Calculated properties

Q: What does PBE0 give for β-K2SO4-type thallium selenate (remark: it relaxed far from the starting structure)?
A: The unit cell volume (Z = 4) is 565.3 Å³.

Q: What does DFT (r2SCAN) give for Y6Zn5Al (space group Cmmm)?
A: The cell volume V is 547.9 Å³ and the number of atoms in the cell is 24.

Task: estimate the r2SCAN+rVV10 result for Cs₂PbI₃Cl (space group Immm, #71).
Answer: unit cell volume (Z = 2) 673.8 Å³

Task: estimate the SevenNet-l3i5 (machine-learned potential) result for Ti₆IrPd (space group Pm3̄, #200).
Answer: unit cell volume (Z = 1) 127.8 Å³

Q: What does r2SCAN+rVV10 give for NaSi₂P₃ (space group Cc, #9)?
A: The volume of the conventional unit cell is 485.3 Å³ and the number of atoms in the cell is 24.

Q: What does DFT (r2SCAN) give for Al5NPSb3 (space group Cm)?
A: The unit cell volume is 451.0 Å³ and the number of atoms in the cell is 20.

Task: estimate the DFT (r2SCAN) result for RbBaZrNbO₆ (space group P4₂/mmc, #131).
Answer: volume of the conventional unit cell (Z = 2) 281.4 Å³

Q: What does r2SCAN+rVV10 give for K₂BaBr₄ (space group I4̄2d, #122)?
A: The unit cell volume (Z = 4) is 922.9 Å³ and the volume per atom is 32.96 Å³.

Task: estimate the PBE+D3(BJ) result for orthorhombic silicon disulfide.
Answer: unit-cell volume 284.0 Å³ and number of atoms in the cell 12

Task: estimate the r2SCAN+D3(BJ) result for Bi2Te3-type In2Te3 (space group R-3m).
Answer: unit cell volume (hexagonal axes, Z = 3) 462.8 Å³

Q: What does DFT (r2SCAN) give for LaNiRh₂B₂ (space group Cmmm, #65)?
A: The cell volume V is 310.3 Å³ and the number of atoms in the cell is 24.

Task: estimate the DFT (r2SCAN) result for NiAg₂CuIr₃ (space group Cm, #8).
Answer: cell volume V 197.3 Å³ and number of atoms in the cell 14

Task: estimate the r2SCAN+rVV10 result for RuSnSi₂As₅ (space group Pbca, #61).
Answer: volume of the unit cell 1493 Å³, number of atoms in the cell 72 and volume per atom 20.73 Å³

Task: estimate the PET-MAD-S 1.6 (machine-learned potential) result for baddeleyite-type hafnium oxide.
Answer: cell volume V 138.8 Å³ and number of formula units Z 4

Q: What does DFT (r2SCAN) give for In₂S₃ (indium sulfide) (space group P3₁12, #151)?
A: The conventional cell volume is 695.7 Å³ and the number of atoms in the cell is 30.

Task: estimate the r2SCAN+U result for Sr₇CuTa₄V₄O₂₄ (space group P1, #1).
Answer: unit cell volume 494.4 Å³ and number of atoms in the cell 40